BaPb2 (space group P-3m1) by r2SCAN+rVV10 -> unit cell volume (Z = 1) 111.3 Å³, volume per atom 37.11 Å³
AlBaO₆PbTa (space group F4̄3m, #216) by r2SCAN -> unit cell volume (40 atoms) 495.0 Å³
CaGaP (space group Pna2₁, #33) by r2SCAN -> unit cell volume (12 atoms) 260.6 Å³
Cl₂O₂Pb₂Sr (space group C2/m, #12) by rev-vdW-DF2 -> unit cell volume (Z = 2) 340.3 Å³
1T-Se₂Sn by LDA+SOC -> conventional cell volume 73.96 Å³, number of atoms in the cell 3, volume per atom 24.65 Å³
CaS₃Sn₂SrTe (space group Pm, #6) by r2SCAN+rVV10 -> unit cell volume 224.3 Å³, number of formula units Z 1
Ru₂W (space group P6₃/mmc, #194) by r2SCAN -> unit cell volume (Z = 2) 85.95 Å³
Fe3Cr3O8 (space group R-3m) by r2SCAN -> unit cell volume (hexagonal axes, Z = 3) 437.6 Å³
CdSb-type SbZn by PBE+D3 -> unit cell volume 382.6 Å³, number of formula units Z 8, volume per atom 23.91 Å³
YMoFe11 (space group Imm2) by r2SCAN -> unit-cell volume 347.9 Å³, number of formula units Z 2
PtPdCd2 (space group C2/m) by PET-OMAD-S (machine-learned potential) -> unit-cell volume 134.5 Å³, number of atoms in the cell 8
La₂NaO₅STa (space group Pc, #7) by r2SCAN -> conventional cell volume (Z = 2) 332.3 Å³, volume per atom 16.61 Å³